First-principles data

AsClHfO4 (C2/m) was studied in r²SCAN, where its volume of the conventional unit cell equals 389.5 Å³, its number of formula units Z equals 4 and its volume per atom equals 13.91 Å³. Within GGA-PBEsol, O6Pb2SnTi (P4/mmm) is found to have a volume of the unit cell (10 atoms) of 128.1 Å³. Within PET-OMAD-S+D3(BJ) (machine-learned potential), CaMg7Sn4 (P-43m) is found to have a unit cell volume (12 atoms) of 305.2 Å³ and a volume per atom of 25.44 Å³. HfMg3Y2 (P4/mmm) was studied in r²SCAN, where its conventional cell volume equals 151.8 Å³, its number of atoms in the cell equals 6 and its volume per atom equals 25.30 Å³. Within r²SCAN, F4Tl2Zn (I4/mmm) is found to have a conventional cell volume (14 atoms) of 234.5 Å³. D022 VAl3 (I4/mmm) was studied in LAK, where its volume of the conventional unit cell equals 116.9 Å³ and its number of atoms in the cell equals 8. Within r²SCAN, CN2Nb6 (P-31m) is found to have a cell volume of 122.9 Å³ and a number of formula units Z of 1. Within r²SCAN, GeRu (Pm-3m) is found to have a cell volume (2 atoms) of 27.26 Å³. Within r²SCAN, Bi7GaO32Sb8 (C2) is found to have a volume of the unit cell (96 atoms) of 1262 Å³. Within HSE, AgCu2SbTe4 (I-42m) is found to have a volume of the conventional unit cell (16 atoms) of 476.6 Å³ and a volume per atom of 29.79 Å³. Cu2ZnI4 (P-42m) was studied in GFN1-xTB (tight binding), where its cell volume equals 229.6 Å³, its number of atoms in the cell equals 7 and its volume per atom equals 32.80 Å³. Ta2TiW4 (C2/m) was studied in EAM (force field), where its unit-cell volume equals 231.9 Å³ and its number of atoms in the cell equals 14. BiCuLiRh (F-43m) was studied in GGA-PBE, where its cell volume (16 atoms) equals 264.8 Å³. Within BLYP, CaLaSi2 (Amm2) is found to have a unit cell volume (Z = 2) of 206.8 Å³ and a volume per atom of 25.86 Å³. Within PET-MAD-S 1.6 (machine-learned potential), SSeSn2 (Cm) (remark: doubtful: it relaxed to a cell whose proportions differ from the given one's by over 8%) is found to have a unit cell volume of 856.3 Å³ and a number of atoms in the cell of 32. Within r²SCAN+rVV10, Cs2P2Si (Ibam) is found to have a unit cell volume (Z = 4) of 647.0 Å³. MnFeCo (I4mm) was studied in rVV10 (remark: doubtful: the cells may be in different spin or electronic states, so their differences needn't come from the stated change), where its cell volume V (Z = 2) equals 65.06 Å³. Within r²SCAN, SrCuCrF7 (C2/c) is found to have a unit cell volume of 559.2 Å³, a number of atoms in the cell of 40 and a volume per atom of 13.98 Å³. Bi2SeSn2Te4 (Cm) was studied in GGA-PBE, where its unit cell volume equals 636.6 Å³, its number of formula units Z equals 2 and its volume per atom equals 35.37 Å³. Within MACE-MPA-0 (machine-learned potential), LiNaNbO6Ta (C2) is found to have a unit-cell volume of 270.9 Å³, a number of formula units Z of 2 and a volume per atom of 13.54 Å³. Within vdW-DF3-opt2, CsIrP (P4/nmm) is found to have a volume of the unit cell (Z = 2) of 183.4 Å³ and a volume per atom of 30.57 Å³. CsRh2SbAs (I4mm) was studied in GGA-PBE, where its cell volume equals 265.6 Å³ and its number of atoms in the cell equals 10. Within PET-MAD-S 1.6+D3(BJ) (machine-learned potential), AgAlSiS4 (I-4) is found to have a cell volume V of 293.3 Å³, a number of formula units Z of 2 and a volume per atom of 20.95 Å³. wurtzite cadmium telluride (P63mc) was studied in r²SCAN, where its cell volume V equals 141.5 Å³ and its number of atoms in the cell equals 4. TiZrW2N4 (Amm2) was studied in r²SCAN+SOC, where its volume of the conventional unit cell equals 167.9 Å³, its number of formula units Z equals 2 and its volume per atom equals 10.49 Å³. Within GGA-PBEsol, Al4N3P (Pm) is found to have a unit-cell volume (8 atoms) of 99.84 Å³. GaIn3O6 (R3) was studied in CHGNet 0.3.0 (machine-learned potential), where its cell volume (hexagonal axes) equals 371.4 Å³ and its number of formula units Z equals 3. Within DFT-LDA, CaCdO6Si2 (C2/c) is found to have a unit cell volume (Z = 4) of 469.5 Å³. Within r²SCAN, NbCo2B4 (Immm) is found to have a unit cell volume (Z = 2) of 117.3 Å³. Within r²SCAN+rVV10, AsHf (P63/mmc) is found to have a cell volume of 79.72 Å³ and a number of atoms in the cell of 4. AlFe5Ga2 (I4/mmm) was studied in r²SCAN, where its conventional cell volume equals 201.3 Å³ and its number of atoms in the cell equals 16. Within PET-MAD-S 1.6 (machine-learned potential), CdCuGe (Ima2) is found to have a cell volume (12 atoms) of 201.6 Å³.